{"compound": "HgCdSeS", "space_group": "R3m", "system": "La on Hg's site", "method": "r2SCAN+rVV10 with HSE06 band edges", "(+/0) defect level above the top of the valence band [eV]": 0.69, "(+/0) defect level below the bottom of the conduction band [eV]": 0.01}
{"compound": "MoAl2O6", "space_group": "P42/mnm", "system": "Sm replacing Mo", "method": "r2SCAN with HSE06 band edges", "remark": "further charges may be stable; 4f levels left out", "(2-/3-) defect level above the top of the valence band [eV]": 1.10, "(2-/3-) defect level below the bottom of the conduction band [eV]": 1.11}